First-principles data

Task: estimate the r2SCAN meta-GGA result for the (100) surface of thiospinel Co2ZnS4 (nonmagnetic calculation) (remark: may be polar).
Answer: surface energy 1.1 J/m²

Q: What does r2SCAN meta-GGA give for the (110) surface of IrBa2O6 (Fm-3m, cubic) (film 11.4 angstroms in thickness)?
A: The surface energy is 0.5 J/m².

Q: What does r2SCAN meta-GGA give for the (11-26) surface of Re2Mo3W3Zr4 (R-3m, rhombohedral)?
A: The surface energy is 3.0 J/m².

Q: What does r2SCAN meta-GGA give for the (001) surface of Cu2O (dicopper oxide) (I4_1/amd, tetragonal) (Cu termination above O)?
A: The surface energy is 0.3 J/m².

Task: estimate the r2SCAN+rVV10 result for the (101) surface of tetragonal indium monotelluride (half a plane of In termination above Te).
Answer: surface energy 0.5 J/m²

Task: estimate the r2SCAN meta-GGA result for the (001) surface of Mn2TbGe2 (I4/mmm, tetragonal).
Answer: surface energy 1.2 J/m²

Task: estimate the r2SCAN meta-GGA result for the (110) surface of AlNi2O4 (Fd-3m, cubic) (half a plane of NiO2 termination above NiAlO2).
Answer: surface energy 1.8 J/m²

Q: What does r2SCAN meta-GGA give for the (310) surface of CdZn3Se4 (P-43m) (remark: perhaps lowered by a distortion)?
A: The surface energy is 0.6 J/m².

Task: estimate the r2SCAN meta-GGA result for the (116) surface of ThMn2La2P2O4 (I4/mmm, tetragonal).
Answer: surface energy 1.3 J/m²

Task: estimate the SG4 result for the (010) surface of Zr5C4N (Immm) (7.0 Å film) (remark: doubtful: it includes the strain energy of another functional's geometry).
Answer: surface energy 1.8 J/m²

Task: estimate the r2SCAN+rVV10 result for the (221) surface of AlWOs2 (Fm-3m, cubic).
Answer: surface energy 2.9 J/m²

Q: What does HSE06 hybrid DFT give for the (11-20) surface of ZnMgSr2 (R3m, rhombohedral) (film 4.7 angstroms in thickness) (remark: doubtful: it includes the strain energy of another functional's geometry)?
A: The surface energy is 0.5 J/m².

Q: What does r2SCAN meta-GGA give for the (010) surface of CuCaLiSiS4 (P2_1/c, monoclinic)?
A: The surface energy is 0.3 J/m².

Q: What does r2SCAN+U give for the (31-1) surface of VTi2O4 (C2/m, monoclinic)?
A: The surface energy is 1.1 J/m².

Task: estimate the r2SCAN meta-GGA result for the (102) surface of TbIrGa3 (Pnma).
Answer: surface energy 1.4 J/m²

Q: What does r2SCAN meta-GGA give for the (10-10) surface of La2BaSe3 (P-3m1, trigonal) (film 7.5 angstroms in thickness)?
A: The surface energy is 1.1 J/m².